{"formula": "CaZrZn2", "sg": "P4/mmm, #123", "xc": "r²SCAN", "average Bader volume per Ca atom [Å^3]": 14.9, "average Bader volume per Zr atom [Å^3]": 17.4, "average Bader volume per Zn atom [Å^3]": 25.6}
{"formula": "Nb3Sb", "sg": "Pm-3n", "case": "(221) surface", "xc": "PBEsol", "surface energy per unit area [J/m²]": 2.3}
{"formula": "NiRh2Cu6", "sg": "P-1, #2", "xc": "r²SCAN", "electronic density of states at the Fermi level N(EF) [per eV per atom]": 0.57}
{"formula": "Sb24Te76 glass", "xc": "HSE06", "remark": "a learned potential made the glass", "computed gap without tail states [eV]": 1.044}
{"formula": "MgAu6Zn5", "sg": "Immm", "xc": "r²SCAN", "intraband plasma frequency [eV]": 8.22, "√⟨v_F²⟩ [×10⁵ m/s]": 13.4, "product of electrical resistivity ρ and carrier mean free path λ [×10⁻¹⁶ Ω m²]": 10.0, "minimum plasma energy ħω_p [eV]": 7.80, "largest intraband plasma frequency [eV]": 8.48, "figure of merit ρλ along the optimal transport axis [×10⁻¹⁶ Ω m²]": 9.41}
{"formula": "Ni5Si2", "sg": "Cccm, #66", "case": "Se_i", "xc": "r²SCAN", "net cell magnetic moment change ΔM for one added Se atom [Bohr magnetons]": 0.00}
{"formula": "film of Co2Al9(001) (P2_1/c) on PbF4(001) (I4/mmm)", "xc": "r2SCAN+rVV10 with HSE06 band edges", "remark": "this method failed a lab check: a barrier's change between two metals on one substrate", "electron barrier height [eV]": 0.0641, "hole barrier height [eV]": 3.69}
{"formula": "Ba3Zn2Bi4", "sg": "C2/m, #12", "xc": "r2SCAN+rVV10", "ρλ along the worst axis [×10⁻¹⁶ Ω m²]": 78.6}
{"formula": "coesite (SiO2)", "sg": "C2/c, #15", "case": "H_O (site 2 of 5), substitution level 1/16", "xc": "PBEsol", "total spin moment per cell [Bohr magnetons]": 1, "highest spin magnetic moment among all atomic sites [Bohr magnetons]": 0.201}
{"formula": "LaNi3Cu2", "sg": "Cmmm, #65", "xc": "r²SCAN", "reflectivity for light of wavelength 450 nm [%]": 59, "reflectivity for light of wavelength 550 nm [%]": 61, "reflectivity for light of wavelength 633 nm [%]": 65, "reflectivity for light of wavelength 650 nm [%]": 64}
{"formula": "Y4GaPTe2", "sg": "P2/m, #10", "xc": "r2SCAN+rVV10", "lightness in the CIE L*a*b* color space": 62, "color coordinate a*": 1, "CIE 1976 b* coordinate": -2, "metric chroma C*ab": 2}
{"formula": "Sr2V2O7", "sg": "C2/m, #12", "case": "Eu_Sr, under the most favorable growth conditions for the defect", "xc": "r2SCAN with HSE06 band edges", "formation energy E_f of the defect with charge +2 for a Fermi level at the top of the valence band [eV]": -2.06, "formation energy E_f of the defect with charge +1 for a Fermi level at the top of the valence band [eV]": -2.48, "formation energy E_f of the defect with charge 0 for a Fermi level at the top of the valence band [eV]": 0.38}